| Compound | Space group | Functional | Result |
|---|---|---|---|
| beta-SrCN$_2$ | R$\bar{3}$m, rhombohedral | DFT-r2SCAN | volume of the unit cell (hexagonal axes) 207.0 Å³; number of atoms in the cell 12 |
| cubic LaCu$_3$Hf$_4$O$_{12}$ | Im$\bar{3}$, cubic | DFT-r2SCAN | unit cell volume 474.0 Å³; number of formula units Z 2 |
| monoclinic Cs$_2$ZrCl$_4$F$_2$ | C2/m, monoclinic | rev-vdW-DF2 | unit-cell volume (18 atoms) 527.4 Å³ |
| monoclinic Ni$_{21}$B$_{20}$ | C2/m, monoclinic | DFT-r2SCAN | cell volume 672.4 Å³; number of atoms in the cell 82; volume per atom 8.200 Å³ |
| orthorhombic VRu$_3$Ir$_2$ | Cmcm, orthorhombic | DFT-r2SCAN | volume of the unit cell 653.3 Å³; number of atoms in the cell 48 |
| orthorhombic CsSc$_2$Se$_6$ | Immm, orthorhombic | DFT-r2SCAN | unit cell volume 510.5 Å³; number of atoms in the cell 18 |
| AuSnSb | P213 | DFT-r2SCAN | cell volume V (12 atoms) 299.1 Å³ |
| orthorhombic GeO | Cmce, orthorhombic | rev-vdW-DF2 | volume of the conventional unit cell 240.9 Å³; number of formula units Z 8 |
| orthorhombic MgCdSeS | Pna2$_1$, orthorhombic | DFT-r2SCAN | cell volume 411.2 Å³; number of atoms in the cell 16; volume per atom 25.70 Å³ |
| RhF3 | Pnma | DFT-r2SCAN | cell volume V 193.4 Å³; number of atoms in the cell 16; volume per atom 12.09 Å³ |
| tetragonal Pb$_2$TiSiO$_6$ | P4/mmm, tetragonal | PBEsol+U | unit-cell volume (10 atoms) 112.0 Å³ |
| orthorhombic AlSe | Pnnm, orthorhombic | DFT-HSE06 | cell volume 213.9 Å³; number of formula units Z 4 |
| hexagonal MgS | P6$_3$mc, hexagonal | PET-MAD-S 1.6 (machine-learned potential) | unit cell volume 181.7 Å³; number of formula units Z 4 |
| hexagonal SnTa$_3$S$_6$ | P6$_3$/mcm, hexagonal | r2SCAN+rVV10 | cell volume (20 atoms) 416.8 Å³ |
| Zr3S2Te3Se | P1 | rev-vdW-DF2 | unit cell volume 245.0 Å³; number of formula units Z 1 |
| orthorhombic HoMnPS | Cmc2$_1$, orthorhombic | r2SCAN+rVV10 | unit cell volume 340.5 Å³; number of formula units Z 4; volume per atom 21.28 Å³ |